Simulation summary

Calculations on AgCrF₆ (P1̄) with r2SCAN with spin–orbit coupling yield a spin magnetisation of 0.12 T.
With r2SCAN, we obtain for KNaAl₂O(AsO₄)₂ (Pnma) (temp. 300 K) a lattice thermal conductivity of 1.1 W/(m K), an isotopically pure lattice thermal conductivity of 1.2 W/(m K), a lattice thermal conductivity in 100 nm grains of 1.1 W/(m K), a lattice thermal diffusivity of 0.49 mm²/s, an isochoric heat capacity of 2.30 MJ/(m³ K) and a heat capacity weighted anharmonic linewidth percent of frequency of 7.0.
Calculations on wurtzite-derived zinc silicon nitride with r2SCAN, of the electrons alone, at long wavelengths yield a birefringence of 0.041 and a refractive index of 2.189. Experimentally, ZnSiN2 (Pna21) has a refractive index of 2.205 (film, at 676.4 nm, along c, TE max guided mode, assumed to be n_z).
Calculations on a N substitutional on P in beta-ruthenium tetraphosphide (P1̄) (Wyck. 2i, x/a = 0.27, y/b = 0.43, z/c = 0.45) with r2SCAN with HSE06 band edges (remark: further charges may be stable) yield a unpaired electrons (charge +2) of 0.00, a unpaired electrons (charge +1) of 1, a unpaired electrons (charge 0) of 0.00 and a unpaired electrons (charge -1) of 1.
With r2SCAN+rVV10, we obtain for InGeAsS (P3m1) (remark: without LO-TO splitting) a top optical phonon of 298 cm⁻¹.
Calculations on CaInF₅ (C2/c) with r2SCAN with spin–orbit coupling yield a valence spin splitting of 0.00 meV, a valence spin splitting coefficient α of 0.00 eV Å, a conduction spin splitting of 0.00 meV and a conduction spin splitting coefficient α of 0.00 eV Å.
With r2SCAN with HSE06 band edges, we obtain for a Sb substitutional on Ge in olivine-type Mg₂GeS₄ a unpaired electrons (charge +1) of 0.00, a unpaired electrons (charge 0) of 1 and a unpaired electrons (charge -1) of 0.00.
With HSE06, we obtain for SrTa₄O₁₁ (P6₃22) (4 GPa) a computed smallest direct gap of 5.270 eV.